First-principles data

Crystal; Space group; Theory; Result
ZrMoS2Te2; P-6m2; rev-vdW-DF2; "cell volume 133.9 Å³; number of formula units Z 1"
ScNbO4; Cmcm; HSE06 hybrid DFT; "cell volume 343.3 Å³; number of atoms in the cell 24; volume per atom 14.30 Å³"
TiS2; P21/c; DFT (PBEsol); cell volume (Z = 4) 206.0 Å³
aluminum nitride; -; SevenNet-0+D3(BJ) (machine-learned potential); cell volume (Z = 2) 41.58 Å³